First-principles data

| formula | space group | functional | result |
|---|---|---|---|
| CuRbS4W | P2_1/m | r²SCAN with spin–orbit coupling | valence spin splitting 0.00 meV; valence spin splitting coefficient α 0.00 eV Å; conduction spin splitting 0.00 meV; conduction spin splitting coefficient α 0.00 eV Å |
| H4KP | Cmcm | r²SCAN with spin–orbit coupling | valence spin splitting 0.00 meV; valence spin splitting coefficient α 0.00 eV Å; conduction spin splitting 0.00 meV; conduction spin splitting coefficient α 0.00 eV Å |
| C12H10O4PbS2 | C2/c | r²SCAN with spin–orbit coupling | valence spin splitting 0.00 meV; valence spin splitting coefficient α 0.00 eV Å; conduction spin splitting 0.00 meV; conduction spin splitting coefficient α 0.00 eV Å |
| C12H10Br2N2 | P2_1/c | r²SCAN with spin–orbit coupling | valence spin splitting 0.00 meV; valence spin splitting coefficient α 0.00 eV Å; conduction spin splitting 0.00 meV; conduction spin splitting coefficient α 0.00 eV Å |
| SnF2 | P-3m1 | r²SCAN with spin–orbit coupling | valence spin splitting 0.00 meV; valence spin splitting coefficient α 0.00 eV Å; conduction spin splitting 0.00 meV; conduction spin splitting coefficient α 0.00 eV Å |
| AtLa3O7 | Cmcm | r²SCAN with spin–orbit coupling | valence spin splitting 0.00 meV; valence spin splitting coefficient α 0.00 eV Å; conduction spin splitting 0.00 meV; conduction spin splitting coefficient α 0.00 eV Å |
| Br5K2MgNa | Cmc2_1 | r²SCAN with spin–orbit coupling | valence spin splitting 23 meV; valence spin splitting coefficient α 0.24 eV Å; conduction spin splitting 0.00 meV |
| ordered Ba0.75Sr0.25ClF | P4mm | r²SCAN with spin–orbit coupling | valence spin splitting 0.00 meV; conduction spin splitting 0.00 meV |
| CeK2Li2Se4 | C2/m | r²SCAN with spin–orbit coupling | valence spin splitting 0.00 meV; valence spin splitting coefficient α 0.00 eV Å; conduction spin splitting 0.00 meV; conduction spin splitting coefficient α 0.00 eV Å |
| Br4Cl3Cs3Pb2 | Imm2 | r²SCAN with spin–orbit coupling | valence spin splitting 0.00 meV; valence spin splitting coefficient α 0.10 eV Å; conduction spin splitting 8 meV; conduction spin splitting coefficient α 0.34 eV Å |
| Lu2O7Ti2 | C2/m | r²SCAN with spin–orbit coupling | valence spin splitting 0.00 meV; valence spin splitting coefficient α 0.00 eV Å; conduction spin splitting 0.00 meV; conduction spin splitting coefficient α 0.00 eV Å |
| BiP2RbS6 | P2_1 | r²SCAN with spin–orbit coupling | valence spin splitting 0.00 meV; valence spin splitting coefficient α 0.06 eV Å; conduction spin splitting 62 meV; conduction spin splitting coefficient α 0.27 eV Å |